According to PET-MAD-S 1.6 (machine-learned potential), Cu2HgGeSe3Te (space group Cm) has a unit-cell volume of 393.3 Å³ and a number of atoms in the cell of 16.
At the r²SCAN level, Sc7Zr2S11 (space group P-1) shows a unit-cell volume (Z = 1) of 382.4 Å³.
According to r²SCAN+rVV10, CePu2I6 (space group C2/m) has a unit-cell volume of 712.8 Å³ and a number of atoms in the cell of 18.
According to HSE06, CaS3 (calcium trisulfide) (space group P-421m) has a unit-cell volume of 163.7 Å³ and a number of formula units Z of 2.
According to PBEsol, Mo4CuPt3 (space group Amm2) has a unit-cell volume of 232.8 Å³ and a number of atoms in the cell of 16.
At the PBEsol level, ScAgTe2 (space group R3m) shows a unit-cell volume (hexagonal axes, 12 atoms) of 335.7 Å³ and a volume per atom of 27.98 Å³.
According to PBE, MnP-type WP (space group Pnma) has a unit-cell volume (8 atoms) of 117.6 Å³ and a volume per atom of 14.70 Å³.
At the r²SCAN level, LuB2C (space group R-3m) shows a unit-cell volume (hexagonal axes, Z = 9) of 384.1 Å³ and a volume per atom of 10.67 Å³.
According to r²SCAN, PbPSe3 (space group P21/c) has a unit-cell volume of 536.2 Å³, a number of atoms in the cell of 20 and a volume per atom of 26.81 Å³.
At the SevenNet-l3i5 (machine-learned potential) level, MgBeGe2P3Sb (space group P1) shows a unit-cell volume of 175.2 Å³ and a number of formula units Z of 1.
According to r²SCAN, CuNiAlBr6 (space group R3) has a unit-cell volume (hexagonal axes, Z = 3) of 694.4 Å³.
At the r²SCAN level, Ca2HgSn (space group Fm-3m) shows a unit-cell volume of 447.2 Å³ and a number of formula units Z of 4.
According to r²SCAN, YCo4Ge (space group Cmmm) has a unit-cell volume (12 atoms) of 173.5 Å³.
According to r²SCANh, SrMg15Se8S8 (space group Fmm2) has a unit-cell volume (128 atoms) of 3213 Å³.
At the OFR2 level, TiNbAl2 (space group P4/mmm) shows a unit-cell volume (Z = 1) of 64.22 Å³.
At the r²SCAN level, MnZnCo2Se4 (space group P-42m) (remark: doubtful: the cells may be in different spin or electronic states, so their differences needn't come from the stated change) shows a unit-cell volume of 183.5 Å³, a number of atoms in the cell of 8 and a volume per atom of 22.94 Å³.
At the optB86b-vdW level, CdAt2 (space group P42/nmc) shows a unit-cell volume of 261.3 Å³ and a number of formula units Z of 2.
At the PBE+D3(BJ) level, SnHfS2Te2 (space group P3m1) shows a unit-cell volume of 157.1 Å³ and a number of formula units Z of 1.
According to MACE-MPA-0 (machine-learned potential), BaSrHf2O6 (space group Cmmm) has a unit-cell volume (20 atoms) of 289.8 Å³.
At the r²SCAN level, Pt2Mo-type VNi2 shows a unit-cell volume of 66.54 Å³, a number of atoms in the cell of 6 and a volume per atom of 11.09 Å³.
According to PET-MAD-S 1.6 (machine-learned potential), CaMg2Sb2 (space group P-3m1) has a unit-cell volume of 142.1 Å³ and a number of atoms in the cell of 5.
According to MACE-MPA-0 (machine-learned potential), YCoFeGe2 (space group I-4m2) has a unit-cell volume (Z = 2) of 159.9 Å³ and a volume per atom of 15.99 Å³.
According to r²SCAN, YAlBr6 (space group C2/c) has a unit-cell volume of 1299 Å³ and a number of formula units Z of 4.
According to LAK, Be2Hf (space group P6/mmm) has a unit-cell volume (3 atoms) of 39.86 Å³ and a volume per atom of 13.29 Å³.
According to r²SCAN, GaAlPSb (space group P3m1) has a unit-cell volume of 97.82 Å³ and a number of formula units Z of 1.
At the r²SCAN level, TiAlN2 (space group P4/mmm) shows a unit-cell volume (4 atoms) of 36.01 Å³ and a volume per atom of 9.004 Å³.
According to PBEsol, PtCu2Al3 (space group P4/mmm) has a unit-cell volume of 81.04 Å³ and a number of atoms in the cell of 6.
At the PBEsol level, K3Li3Bi2 (space group P-6m2) shows a unit-cell volume (8 atoms) of 266.7 Å³.
At the PBE level, NaLiMnS2 (space group P3m1) shows a unit-cell volume of 94.85 Å³ and a number of atoms in the cell of 5.
At the r²SCAN level, La2Ni2InAl (space group Cm) shows a unit-cell volume of 262.4 Å³ and a number of atoms in the cell of 12.
According to HSE06, MgCd2Zn2O5 (space group Cm) has a unit-cell volume of 269.7 Å³, a number of formula units Z of 2 and a volume per atom of 13.48 Å³.
At the r²SCAN level, Mg3Au4In (space group P4/mmm) shows a unit-cell volume (Z = 1) of 144.5 Å³ and a volume per atom of 18.06 Å³.